BLYP predicts that C1 Ga1 Ni3 in Pm-3m has a unit cell volume of 57.59 Å³ and a number of atoms in the cell of 5.
DFT (r2SCAN) gives Cr1 Ga1 Ru1 in P3m1 a unit cell volume of 82.06 Å³, a number of formula units Z of 2 and a volume per atom of 13.68 Å³.
DFT (r2SCAN) gives Cr1 Hf2 Si2 V1 in P-4m2 a unit cell volume of 95.28 Å³ and a number of formula units Z of 1.
DFT (r2SCAN) gives KNaSiF6 in P312 a unit cell volume (Z = 1) of 135.6 Å³.
DFT (r2SCAN) predicts that Cu3 Se3 Sr1 in R-3 has a unit cell volume (hexagonal axes, 42 atoms) of 909.7 Å³ and a volume per atom of 21.66 Å³.
DFT (PBEsol) gives F2 Zr1 in I4/mmm a unit cell volume (Z = 2) of 74.32 Å³ and a volume per atom of 12.39 Å³.
DFT (PBE) predicts that Hg3 W1 in I4/mmm has a unit cell volume (8 atoms) of 162.7 Å³.
PBE+U predicts that Ba2 La2 O11 V4 in Cmmm has a unit cell volume (Z = 2) of 516.0 Å³.
PBEsol+D3(BJ) gives cubic antiperovskite K₃OI a unit cell volume (5 atoms) of 136.6 Å³.
DFT (r2SCAN) gives Cr6 O12 W1 in R-3 a unit cell volume (hexagonal axes, Z = 3) of 644.1 Å³ and a volume per atom of 11.30 Å³.
hybrid DFT (HSE06) gives Ba2 Ir1 O4 in I4/mmm a unit cell volume of 211.9 Å³ and a number of formula units Z of 2.
DFT-LDA gives Ga3AlP2Sb2 in P3m1 a unit cell volume of 189.3 Å³, a number of atoms in the cell of 8 and a volume per atom of 23.66 Å³.
DFT (r2SCAN) predicts that Cu3 O12 Os1 Pb4 in R3 has a unit cell volume (hexagonal axes, Z = 3) of 753.0 Å³.
DFT (PBEsol) predicts that cristobalite-like BPO₄ has a unit cell volume of 128.3 Å³ and a number of formula units Z of 2.
rev-vdW-DF2 gives Se2 Ti1 in R-3m a unit cell volume (hexagonal axes) of 395.9 Å³ and a number of formula units Z of 6.
vdW-DF-cx gives O3 Sn2 in R-3 a unit cell volume (hexagonal axes, Z = 6) of 508.8 Å³ and a volume per atom of 16.96 Å³.
DFT (r2SCAN) predicts that C4 Ge1 Si2 Sn1 in I-4 has a unit cell volume (16 atoms) of 191.5 Å³ and a volume per atom of 11.97 Å³.
SevenNet-0 (machine-learned potential) predicts that Al1 Ir1 Ni1 Ta1 in P4mm (remark: doubtful: it relaxed to a cell whose proportions differ from the given one's by over 8%) has a unit cell volume (Z = 1) of 56.38 Å³.
DFT (r2SCAN) gives As1 Cu3 S1 Se3 in Cm a unit cell volume of 328.6 Å³ and a number of atoms in the cell of 16.
DFT-LDA predicts that fcc Cr has a unit cell volume (4 atoms) of 44.62 Å³.
PET-MAD-S 1.6 (machine-learned potential) predicts that As2 Ga1 In3 N2 in Pmm2 has a unit cell volume of 160.4 Å³ and a number of atoms in the cell of 8.
DFT (r2SCAN) gives Br1 I2 K3 in P-3m1 a unit cell volume (Z = 1) of 249.7 Å³.
DFT (r2SCAN) gives Ba3Sr4Ca5 in P-1 a unit cell volume of 646.3 Å³ and a number of formula units Z of 1.
DFT (PBEsol) gives Ti2CoAl4 in Cm a unit cell volume (Z = 2) of 206.1 Å³ and a volume per atom of 14.72 Å³.